Computed values

[HSE06 hybrid DFT] Co2RhAl3 (space group Cmmm), on the lattice of Ru2RhAl3: lowest optical phonon frequency at Γ (imaginary shown as negative) = 148.5 cm⁻¹
[r2SCAN+rVV10] RbNa3S2 (rubidium sodium sulfide) (space group C2/m, No. 12): conduction-band density-of-states effective mass = 0.35 m_0, CB effective density of states at 300 K = 5.2e+18 cm⁻³, energy separation to the next conduction band = 1.35 eV, mh = 3.3 m_0, density-of-states mass md* for holes = 9.4 m_0, effective valence band density of states (300 K) = 7.2e+20 cm⁻³
[r2SCAN+rVV10] BiAs3 (bismuth arsenide) (space group R-3m, No. 166): wavelength at the reflectance minimum = 580 nm, R at the reflectance dip = 50 %
[r2SCAN meta-GGA] Cs2Au2Se3 (cesium gold selenide) (space group C2/c, No. 15): non-SOC r2SCAN band gap = 1.62 eV